{"compound": "Co2Pt2NiAl", "space_group": "P4mm", "system": "(110) surface, 3.8 Å film", "method": "PBEsol", "remark": "doubtful", "spin polarisation near the Fermi level [%]": -64.05}
{"compound": "HfCr₃C₂N₂", "space_group": "R3̄m", "method": "PBEsol", "remark": "not the ground state; doubtful", "spin polarisation near the Fermi level [%]": 52.14, "largest spin moment on one atom [μB]": 2.100}
{"compound": "holmium nickel boride (HoNi₃B₂)", "space_group": "P6/mmm", "method": "HISS", "remark": "not the ground state", "spin polarisation near the Fermi level [%]": 41.68, "largest spin moment on one atom [μB]": 4.011}
{"compound": "strontium manganese nitride (Sr₃MnN₃)", "space_group": "P6₃/m", "system": "+1% biaxial strain in the (0001) plane", "method": "r2SCAN", "remark": "doubtful", "spin polarisation near the Fermi level [%]": 71.32}
{"compound": "Cu3Au-type Ni₃Sn", "system": "Cr_Sn, 1 in 8", "method": "PBEsol", "remark": "doubtful", "spin polarisation near the Fermi level [%]": 13.74, "net spin moment of the cell [μB]": 1.106}
{"compound": "Sc6IrCo5", "space_group": "Cmmm", "system": "(010) surface, 13.1 Å film", "method": "BEEF-vdW", "remark": "doubtful", "spin polarisation near the Fermi level [%]": -19.52}
{"compound": "intermetallic Fe₂RuCo₃Ga₆", "space_group": "C2/m", "method": "r2SCAN", "remark": "doubtful: two programs disagree under PBEsol", "spin polarisation near the Fermi level [%]": -15.99}
{"compound": "ordered VS₀.₅Se₁.₅", "space_group": "Pmn2₁", "system": "+3% biaxial strain in the (001) plane, other dimensions held", "method": "r2SCAN+rVV10", "spin polarisation near the Fermi level [%]": 77.65, "largest spin moment on one atom [μB]": 1.362, "energy relative to the unstrained cell [meV/atom]": 15.16, "mean in-plane stress, positive in tension [GPa]": 3.801}
{"compound": "TiSTe", "space_group": "P6̄m2", "system": "on the lattice of MoSTe", "method": "r2SCAN+D3(BJ)", "remark": "doubtful", "spin polarisation near the Fermi level [%]": 46.18, "largest spin moment on one atom [μB]": 0.445}
{"compound": "lithium thallium titanium chloride (LiTl₂TiCl₆)", "space_group": "R3̄", "method": "r2SCAN+rVV10", "spin polarisation near the Fermi level [%]": 100, "largest spin moment on one atom [μB]": 0.879}